Fe5Te8 [C2/m], in the V5Te8 lattice | PBEsol+DMFT | electronic heat capacity coefficient γ: 123.57 mJ/(mol K²)
VRhPd [Cmcm] | DFT-r2SCAN | energy above hull: 34 meV/atom | cohesive energy: 5.08 eV/atom | states at Fermi level: 0.68 per eV per atom | unenhanced Sommerfeld coefficient: 4.83 mJ/(mol K²) | density: 10.37 g/cm³
Ho2FeC4 [Ibam] | DFT-r2SCAN | energy above hull: 0.0 meV/atom | states at Fermi level: 0.03 per eV per atom | unenhanced Sommerfeld coefficient: 0.49 mJ/(mol K²) | density: 8.16 g/cm³ | net moment without 4f moments: 0.00 μB per formula unit
Sc2Mo [P4/nmm] | DFT-r2SCAN | energy above hull: 45 meV/atom | cohesive energy: 4.52 eV/atom | states at Fermi level: 0.76 per eV per atom | unenhanced Sommerfeld coefficient: 5.37 mJ/(mol K²) | density: 4.82 g/cm³
BaSrCu2 [P-3m1] | r2SCAN+rVV10 | energy above hull: 8 meV/atom | cohesive energy: 3.14 eV/atom | states at Fermi level: 0.58 per eV per atom | unenhanced Sommerfeld coefficient: 5.44 mJ/(mol K²) | density: 4.48 g/cm³
Heusler Ru2ZrSn | DFT-r2SCAN | energy above hull: 0.0 meV/atom | cohesive energy: 6.04 eV/atom | states at Fermi level: 0.02 per eV per atom | unenhanced Sommerfeld coefficient: 0.20 mJ/(mol K²) | density: 10.28 g/cm³ | formation energy with spin-orbit coupling: -0.653 eV/atom
Ca2PdAl3 [R-3m] | DFT-r2SCAN | energy above hull: 34 meV/atom | cohesive energy: 3.74 eV/atom | states at Fermi level: 0.47 per eV per atom | unenhanced Sommerfeld coefficient: 6.66 mJ/(mol K²) | density: 3.69 g/cm³
Rb2LiMnBr6 [P-3m1] | r2SCAN+U+rVV10 | energy above hull: 16 meV/atom | states at Fermi level: 0.20 per eV per atom | unenhanced Sommerfeld coefficient: 4.8 mJ/(mol K²) | density: 4.07 g/cm³
Ge–Sb–Te glass (17 at.% Ge, 18 at.% Sb and 65 at.% Te) | r2SCAN+rVV10 (remark: a learned potential made the glass) | vibrational entropy at 300 K: 5.89 k_B per atom | zero-point energy: 18.2 meV/atom
Ta11W [Cmmm] | DFT-r2SCAN | energy above hull: 14 meV/atom | cohesive energy: 7.97 eV/atom | states at Fermi level: 1.15 per eV per atom | unenhanced Sommerfeld coefficient: 32.6 mJ/(mol K²) | density: 16.86 g/cm³ | formation energy with spin-orbit coupling: -0.014 eV/atom
Ti2PdCu2Zn2 [R-3m] | PBEsol+DMFT | electronic heat capacity coefficient γ: 22.505 mJ/(mol K²)
ZrMnNiAl5 [I4mm] | DFT-r2SCAN | energy above hull: 55 meV/atom | cohesive energy: 4.42 eV/atom | states at Fermi level: 0.57 per eV per atom | unenhanced Sommerfeld coefficient: 10.64 mJ/(mol K²) | density: 4.70 g/cm³
InScO3 [P63/mmc] | DFT-PBEsol | lowest optical phonon at the zone centre (negative if imaginary): 69.31 cm⁻¹ | mean linear thermal expansion coefficient at 300 K: 5.804 10⁻⁶/K | thermal expansion coefficient across the c axis at 300 K: 4.669 10⁻⁶/K | thermal expansion coefficient along the c axis at 300 K: 8.075 10⁻⁶/K | mean Grüneisen parameter at 300 K: 1.115 | heat capacity at constant pressure at 300 K: 98.95 J/(mol K)
La3YFe4O12 [Pm] | r2SCAN+U | vibrational entropy (50 K): 26 J/(mol K) | vibrational entropy (100 K): 102 J/(mol K) | vibrational entropy (200 K): 276 J/(mol K) | vibrational entropy (298 K): 424 J/(mol K) | vibrational entropy (600 K): 734 J/(mol K) | vibrational entropy (1000 K): 980 J/(mol K)
Y3ScO6 [Ia-3] | DFT-r2SCAN | isochoric heat capacity (50 K): 20 J/(mol K) | isochoric heat capacity (100 K): 73 J/(mol K) | isochoric heat capacity (200 K): 159 J/(mol K) | isochoric heat capacity (298 K): 199 J/(mol K) | isochoric heat capacity (600 K): 235 J/(mol K) | isochoric heat capacity (1000 K): 244 J/(mol K)
AuZr4N3 [P63/mmc] | DFT-r2SCAN | energy above hull: 74 meV/atom | cohesive energy: 6.63 eV/atom | states at Fermi level: 0.38 per eV per atom | unenhanced Sommerfeld coefficient: 7.12 mJ/(mol K²) | density: 8.80 g/cm³ | formation energy with spin-orbit coupling: -1.571 eV/atom
B8 aluminum arsenide (AlAs) | DFT-r2SCAN | energy above hull: 318 meV/atom | cohesive energy: 3.54 eV/atom | states at Fermi level: 0.14 per eV per atom | unenhanced Sommerfeld coefficient: 0.66 mJ/(mol K²) | density: 4.68 g/cm³; vs expt.: AlAs (F-43m): density = 3.7 g/cm³; AlAs (zincblende, F-43m): cohesive energy = 4 eV per atom
VHf2S6 [P-31m] | PBEsol+DMFT | electronic heat capacity coefficient γ: 42.228 mJ/(mol K²)
T2-phase Ta5GeB2 | DFT-r2SCAN | energy above hull: 0.0 meV/atom | cohesive energy: 7.66 eV/atom | states at Fermi level: 0.30 per eV per atom | unenhanced Sommerfeld coefficient: 5.76 mJ/(mol K²) | density: 14.64 g/cm³ | formation energy with spin-orbit coupling: -0.668 eV/atom
Ag2CrO4 (silver chromate) [Fd-3m] | DFT-r2SCAN | isochoric heat capacity (50 K): 48.3 J/(mol K) | isochoric heat capacity (100 K): 85.4 J/(mol K) | isochoric heat capacity (200 K): 121.1 J/(mol K) | isochoric heat capacity (298 K): 139.3 J/(mol K) | isochoric heat capacity (600 K): 162.4 J/(mol K) | isochoric heat capacity (1000 K): 169.4 J/(mol K); vs expt.: Ag2CrO4 (Pnma): heat capacity = 142 J/(mol K) (298 K)
Sr2YAlO5 [P21/c] | PET-MAD, harmonic, at constant volume, on a structure that the potential relaxed and DFT didn't | harmonic heat capacity at 298 K by a learned potential: 179.1 J/(mol K)
Ca3GaSi3 [Imm2] | DFT-r2SCAN | energy above hull: 15 meV/atom | cohesive energy: 3.86 eV/atom | states at Fermi level: 0.37 per eV per atom | unenhanced Sommerfeld coefficient: 6.16 mJ/(mol K²) | density: 2.84 g/cm³
Cs6Cr2O7 [P21/c] | r2SCAN+U | isochoric heat capacity (50 K): 148 J/(mol K) | isochoric heat capacity (100 K): 226 J/(mol K) | isochoric heat capacity (200 K): 292 J/(mol K) | isochoric heat capacity (298 K): 322 J/(mol K) | isochoric heat capacity (600 K): 357 J/(mol K) | isochoric heat capacity (1000 K): 368 J/(mol K)
Ti4Mo5 [C2/m] | DFT-r2SCAN | energy above hull: 7 meV/atom | cohesive energy: 5.33 eV/atom | states at Fermi level: 1.05 per eV per atom | unenhanced Sommerfeld coefficient: 22.32 mJ/(mol K²) | density: 7.81 g/cm³
LaPt2Si3 [I4/mmm] | DFT-r2SCAN | energy above hull: 95 meV/atom | cohesive energy: 5.79 eV/atom | states at Fermi level: 0.58 per eV per atom | unenhanced Sommerfeld coefficient: 8.16 mJ/(mol K²) | density: 9.24 g/cm³ | formation energy with spin-orbit coupling: -0.898 eV/atom
Mg2Mn(PO4)2 [P21/c] | r2SCAN+U | isochoric heat capacity (50 K): 26 J/(mol K) | isochoric heat capacity (100 K): 82 J/(mol K) | isochoric heat capacity (200 K): 164 J/(mol K) | isochoric heat capacity (298 K): 213 J/(mol K) | isochoric heat capacity (600 K): 282 J/(mol K) | isochoric heat capacity (1000 K): 307 J/(mol K)
Cu2NiSn [P4/mmm], uniaxially strained by -4.5% along [110] | PBEsol+DMFT | electronic heat capacity coefficient γ: 4.096 mJ/(mol K²)
Mo5W4Al [P4/mmm] | PBEsol+DMFT | electronic heat capacity coefficient γ: 18.69 mJ/(mol K²)
WNi9Ga2 [P4/mmm] | DFT-r2SCAN | energy above hull: 0.0 meV/atom | cohesive energy: 4.85 eV/atom | states at Fermi level: 0.26 per eV per atom | unenhanced Sommerfeld coefficient: 7.3 mJ/(mol K²) | density: 10.49 g/cm³ | formation energy with spin-orbit coupling: -0.220 eV/atom
GdNi2P2 [I4/mmm], uniaxially strained by +1.6% along [100] | PBEsol+DMFT | electronic heat capacity coefficient γ: 4.405 mJ/(mol K²)
La2CoAl4Ge2 [I4/mmm] | DFT-r2SCAN | energy above hull: 33 meV/atom | cohesive energy: 4.50 eV/atom | states at Fermi level: 0.27 per eV per atom | unenhanced Sommerfeld coefficient: 5.67 mJ/(mol K²) | density: 5.41 g/cm³
Mg3Te2Se [Cc] | r2SCAN+rVV10 | isochoric heat capacity (50 K): 51.6 J/(mol K) | isochoric heat capacity (100 K): 92.4 J/(mol K) | isochoric heat capacity (200 K): 129.0 J/(mol K) | isochoric heat capacity (298 K): 139.2 J/(mol K) | isochoric heat capacity (600 K): 147.0 J/(mol K) | isochoric heat capacity (1000 K): 148.8 J/(mol K)